DFT results

compound, symmetry, theory, remark, result
CuHg2InS4, Pmn21, r2SCAN + spin-orbit coupling, "The undoped crystal's own electrons and holes change the coefficient by 10 μV/K or more up to 10¹⁹ per cm³ at 300 K, up to 10²⁰ at 600 K and up to 10²⁰ at 900 K, and the second set's often at heavier doping and lower temperature too. Those values, of which some even have their sign reversed, hang on the gap, and on giving electrons and holes the same relaxation time. r2SCAN usually makes a gap too narrow. HSE06 gives these bands a gap of 0.73 eV", S_undoped(300 K) -82 μV/K; S_undoped(600 K) -80 μV/K; S_undoped(900 K) -81 μV/K
Ge5Te4S, #44, r2SCAN + spin-orbit coupling, "The undoped crystal's own electrons and holes change the coefficient by 10 μV/K or more up to 10¹⁹ per cm³ at 600 K and up to 10¹⁹ at 900 K, and the second set's often at heavier doping and lower temperature too. Those values hang on the gap, and on giving electrons and holes the same relaxation time. r2SCAN usually makes a gap too narrow. HSE06 gives these bands a gap of 0.47 eV", "Sa (undoped, 300 K) 368 μV/K; Sa (undoped, 600 K) 217 μV/K; Sa (undoped, 900 K) 144 μV/K; thermoelectric power of the undoped crystal parallel to the b axis at 300 K -166 μV/K; thermoelectric power of the undoped crystal parallel to the b axis at 600 K 17 μV/K; thermoelectric power of the undoped crystal parallel to the b axis at 900 K 90 μV/K"
Cs2PdI2Br4, #139, r2SCAN + spin-orbit coupling, "The undoped crystal's own electrons and holes change the coefficient by 10 μV/K or more up to 10¹⁹ per cm³ at 600 K and up to 10²⁰ at 900 K, and the second set's often at heavier doping and lower temperature too. Those values, of which some even have their sign reversed, hang on the gap, and on giving electrons and holes the same relaxation time. r2SCAN usually makes a gap too narrow. HSE06 gives these bands a gap of 1.02 eV", "Sa (undoped, 600 K) 148 μV/K; Sa (undoped, 900 K) 151 μV/K; undoped c-axis Seebeck coefficient at 300 K -770 μV/K; undoped c-axis Seebeck coefficient at 600 K -471 μV/K; undoped c-axis Seebeck coefficient at 900 K -364 μV/K"
CdSnSbAs, I212121, HSE06 + spin-orbit coupling, -, undoped c-axis Seebeck coefficient at 300 K -74 μV/K; undoped c-axis Seebeck coefficient at 600 K -66 μV/K; undoped c-axis Seebeck coefficient at 900 K -63 μV/K
SrAg2SnS4, #23, r2SCAN + spin-orbit coupling, "The undoped crystal's own electrons and holes change the coefficient by 10 μV/K or more up to 10¹⁸ per cm³ at 600 K and up to 10¹⁹ at 900 K, and the second set's often at heavier doping and lower temperature too. Those values hang on the gap, and on giving electrons and holes the same relaxation time. r2SCAN usually makes a gap too narrow. HSE06 gives these bands a gap of 1.11 eV", undoped c-axis Seebeck coefficient at 300 K -387 μV/K; undoped c-axis Seebeck coefficient at 600 K -216 μV/K; undoped c-axis Seebeck coefficient at 900 K -151 μV/K
KHgSb, #194, r2SCAN + spin-orbit coupling, "The undoped crystal's own electrons and holes change the coefficient by 10 μV/K or more up to 10¹⁸ per cm³ at 300 K, up to 10²⁰ at 600 K and up to 10²⁰ at 900 K, and the second set's often at heavier doping and lower temperature too. Those values, of which some even have their sign reversed, hang on the gap, and on giving electrons and holes the same relaxation time. r2SCAN usually makes a gap too narrow. HSE06 gives these bands a gap of 0.29 eV", "Sa (undoped, 300 K) -164 μV/K; Sa (undoped, 600 K) -118 μV/K; Sa (undoped, 900 K) -104 μV/K; undoped c-axis Seebeck coefficient at 300 K 13 μV/K"
CuGaTeSe, #160, r2SCAN + spin-orbit coupling, "The undoped crystal's own electrons and holes change the coefficient by 10 μV/K or more up to 10²⁰ per cm³ at 300 K, up to 10²¹ at 600 K and up to 10²¹ at 900 K, and the second set's often at heavier doping and lower temperature too. Those values, of which some even have their sign reversed, hang on the overlap, and on giving electrons and holes the same relaxation time. r2SCAN can close a real gap. HSE06 gives these bands no gap", S_undoped(300 K) -40 μV/K; S_undoped(600 K) -59 μV/K; S_undoped(900 K) -61 μV/K
alpha-AgGaO2, #166, r2SCAN + spin-orbit coupling, "The undoped crystal's own electrons and holes change the coefficient by 10 μV/K or more up to 10¹⁸ per cm³ at 900 K, and the second set's often at heavier doping and lower temperature too. Those values hang on the gap, and on giving electrons and holes the same relaxation time. r2SCAN usually makes a gap too narrow. HSE06 gives these bands a gap of 2.01 eV", S_undoped(600 K) -407 μV/K; S_undoped(900 K) -267 μV/K
Ba4RhSbO8, #65, HSE06 + spin-orbit coupling, -, S_undoped(900 K) -841 μV/K
Zr2Pt2AlSb, I-42d, r2SCAN + spin-orbit coupling, "The undoped crystal's own electrons and holes change the coefficient by 10 μV/K or more up to 10¹⁸ per cm³ at 900 K, and the second set's often at heavier doping and lower temperature too. Those values hang on the gap, and on giving electrons and holes the same relaxation time. HSE06 gives these bands a gap of 1.33 eV", S_undoped(600 K) -285 μV/K; S_undoped(900 K) -284 μV/K
BaCaZnSb2, #36, r2SCAN + spin-orbit coupling, "The undoped crystal's own electrons and holes change the coefficient by 10 μV/K or more up to 10¹⁸ per cm³ at 300 K, up to 10¹⁹ at 600 K and up to 10¹⁹ at 900 K, and the second set's often at heavier doping and lower temperature too. Those values, of which some even have their sign reversed, hang on the gap, and on giving electrons and holes the same relaxation time. r2SCAN usually makes a gap too narrow. HSE06 gives these bands a gap of 0.36 eV", undoped c-axis Seebeck coefficient at 300 K 280 μV/K; undoped c-axis Seebeck coefficient at 600 K 176 μV/K; undoped c-axis Seebeck coefficient at 900 K 149 μV/K
Sr2ZnP2, #36, r2SCAN + spin-orbit coupling, -, S_undoped(600 K) -226 μV/K; S_undoped(900 K) -196 μV/K
ThOSe, #129, r2SCAN + spin-orbit coupling, "The undoped crystal's own electrons and holes change the coefficient by 10 μV/K or more up to 10¹⁸ per cm³ at 900 K, and the second set's often at heavier doping and lower temperature too. Those values hang on the gap, and on giving electrons and holes the same relaxation time. r2SCAN usually makes a gap too narrow. HSE06 gives these bands a gap of 1.36 eV", S_undoped(600 K) -60 μV/K; S_undoped(900 K) -72 μV/K
Cu2ZnGeSe2S2, #31, r2SCAN + spin-orbit coupling, "The undoped crystal's own electrons and holes change the coefficient by 10 μV/K or more up to 10¹⁸ per cm³ at 600 K and up to 10¹⁹ at 900 K, and the second set's often at heavier doping and lower temperature too. Those values, of which some even have their sign reversed, hang on the gap, and on giving electrons and holes the same relaxation time. r2SCAN usually makes a gap too narrow. HSE06 gives these bands a gap of 1.45 eV", S_undoped(600 K) -366 μV/K; S_undoped(900 K) -253 μV/K
BaLa2TiN4, #63, r2SCAN + spin-orbit coupling, "The undoped crystal's own electrons and holes change the coefficient by 10 μV/K or more up to 10¹⁸ per cm³ at 900 K, and the second set's often at heavier doping and lower temperature too. Those values hang on the gap, and on giving electrons and holes the same relaxation time. r2SCAN usually makes a gap too narrow. HSE06 gives these bands a gap of 1.95 eV", S_undoped(900 K) -644 μV/K
Ag2SnTeS2, #36, HSE06 + spin-orbit coupling, -, "Sa (undoped, 600 K) -713 μV/K; Sa (undoped, 900 K) -476 μV/K; thermoelectric power of the undoped crystal parallel to the b axis at 600 K -510 μV/K; thermoelectric power of the undoped crystal parallel to the b axis at 900 K -352 μV/K; undoped c-axis Seebeck coefficient at 600 K -610 μV/K; undoped c-axis Seebeck coefficient at 900 K -384 μV/K"